DFT results

PtPdAgGa (P4mm) / DFT-PBEsol / DOS within ~0.2 eV of E_F: 0.264 states/eV per atom / mean Fermi velocity ⟨v_F⟩: 9.236 10⁵ m/s / Voigt–Reuss–Hill shear modulus: 55.46 GPa / Hill-averaged Young's modulus: 150.4 GPa / elastic constant C11: 252.9 GPa / elastic constant C12: 120.8 GPa
Sc2Pt2Ga3Al (Cm), (010) surface, 8.4 Å film / DFT-HSE06 / DOS within ~0.2 eV of E_F: 0.320 states/eV per atom
Cr1 Ta2 V3 (#166), using the Zr₂V₃Cr cell parameters / DFT-PBEsol / DOS within ~0.2 eV of E_F: 0.759 states/eV per atom
FeBiO (R-3m) / DFT-r2SCAN / DOS within ~0.2 eV of E_F: 0.530 states/eV per atom / largest single-site spin moment (m_max): 3.732 μ_B
U3Si (I4/mmm), started as C2/m / MS-PBEl / DOS within ~0.2 eV of E_F: 1.978 states/eV per atom / energy relative to the Fmmm phase: 0.000 meV atom⁻¹
C4 Nb1 Si2 Ta1 (#156), -1.5% (101̄0) biaxial strain / HSE12s / DOS within ~0.2 eV of E_F: 0.289 states/eV per atom / strain energy per atom: 8.044 meV atom⁻¹ / mean biaxial stress (tension positive): -7.287 GPa
CoCu5 (P4/mmm), +2.25% uniaxial strain along [001], other dimensions held / optB88-vdW / DOS within ~0.2 eV of E_F: 0.573 states/eV per atom / spin polarisation near the Fermi level: -47.48 % / largest single-site spin moment (m_max): 1.609 μ_B
Ga4 La1 Ti2(101) surface (#139), 12.7 Å slab / DFT (LDA) / DOS within ~0.2 eV of E_F: 1.021 states/eV per atom
Ir1 La1 O6 Sb1 (#149) / PBEsol+U+SOC / DOS within ~0.2 eV of E_F: 0.503 states/eV per atom / largest single-site spin moment (m_max): 0.118 μ_B / largest orbital moment magnitude on any atom: 0.148 μ_B
NiAs-type ScTe (#194), uniaxially strained by -1% along [11̄00] / DFT-PBEsol / DOS within ~0.2 eV of E_F: 0.801 states/eV per atom / mean Fermi velocity ⟨v_F⟩: 3.150 10⁵ m/s
Al3 Cu4 (#12) / HISS / DOS within ~0.2 eV of E_F: 0.189 states/eV per atom
Co1 In2 Ni1 Sb2(112̄0) surface (#160), 4.3 Å slab / DFT-r2SCAN / DOS within ~0.2 eV of E_F: 0.625 states/eV per atom